Simulation summary

Pd<sub>2</sub>Rb<sub>4</sub>SSe<sub>3</sub> (space group Cm) by r2SCAN meta-GGA => cell volume 576.5 Å³, number of formula units Z 2